crystal  symmetry  system  functional  remark  result
La6RuIr2Rh  R3  Y substituting for La (site 2 of 2), 1 in 18  r2SCAN  -  N(E) within ~0.4 eV of E_F 0.537 states/eV per atom
CaPdZn11  P-1  Cu substituting for Zn (next to 1 Ca, 1 Pd and 12 Zn), 1 in 22  PBEsol  -  N(E) within ~0.4 eV of E_F 0.335 states/eV per atom
titanium niobium nitride Ti3NbN  R-3m  substitutional vanadium impurity at the Nb site, sublattice concentration 1/7  PBEsol  -  N(E) within ~0.4 eV of E_F 0.696 states/eV per atom
ordered CoSn0.25Si1.75  P-43m  -  LDA  -  N(E) within ~0.4 eV of E_F 0.342 states/eV per atom; Hill-averaged shear modulus G_H 65.03 GPa; VRH Young's modulus 175.0 GPa; maximum zone-centre phonon frequency ω_max of the modelled cell 390.8 cm-1; ΔH_mix relative to CoSi2 (Fm-3m) and CoSn2 (Fm-3m) 81.36 meV atom⁻¹; Poisson's ratio (Voigt–Reuss–Hill average) 0.345
ScNi4Au  F-43m  -  optB86b-vdW  -  N(E) within ~0.4 eV of E_F 1.101 states/eV per atom
perovskite NiLaO3  R-3c  -  PBEsol  -  N(E) within ~0.4 eV of E_F 0.390 states/eV per atom; spin polarization near E_F -11.40 %; largest local magnetic moment (spin contribution) 0.202 μ_B
Fe2MnSiGe  Pmm2  -  HSE06  -  N(E) within ~0.4 eV of E_F 0.350 states/eV per atom; spin polarization near E_F -27.34 %; largest local magnetic moment (spin contribution) 3.881 μ_B
InGa6As5Bi2  Imm2  +0.75% biaxial strain in the (001) plane  r2SCAN  -  N(E) within ~0.4 eV of E_F 0.061 states/eV per atom; E_strained − E_unstrained 0.806 meV atom⁻¹; direction-averaged in-plane stress σ_ip (positive for tension) 0.687 GPa
TiNb2Cu  P4mm  -  rev-vdW-DF2  -  N(E) within ~0.4 eV of E_F 1.014 states/eV per atom
yttrium iridium silicide Y4IrSi7  P-6m2  middle impurity pair  HSE03  doubtful  N(E) within ~0.4 eV of E_F 0.310 states/eV per atom
InAl2NAs2  P3m1  on the lattice of InGa2NAs2  LDA  -  N(E) within ~0.4 eV of E_F 0.116 states/eV per atom
barium chromium oxide Ba3Cr2O8  R-3m  (10-10) biaxial strain, ε = +0.75%  LDA  -  N(E) within ~0.4 eV of E_F 0.405 states/eV per atom; spin polarization near E_F 92.25 %; largest local magnetic moment (spin contribution) 0.838 μ_B; E_strained − E_unstrained 0.815 meV atom⁻¹; direction-averaged in-plane stress σ_ip (positive for tension) 1.150 GPa
intermetallic Ca2Rh3Pt  R-3m  point defect Ag_{Rh}, sublattice concentration 1/12  PBEsol  -  N(E) within ~0.4 eV of E_F 0.704 states/eV per atom
ordered Mo0.5W0.5Pt2Si3  Pm  (001) biaxial strain, ε = -3%  PBEsol  -  N(E) within ~0.4 eV of E_F 0.217 states/eV per atom; E_strained − E_unstrained 35.64 meV atom⁻¹; direction-averaged in-plane stress σ_ip (positive for tension) -13.30 GPa
Hf4Bi2AsP  P-3m1  neutral Hf vacancy (next to 3 P), 32-atom cell  LDA  -  N(E) within ~0.4 eV of E_F 0.467 states/eV per atom
CuInTlCl2Br2  Cmcm  -  HSE06  -  N(E) within ~0.4 eV of E_F 0.348 states/eV per atom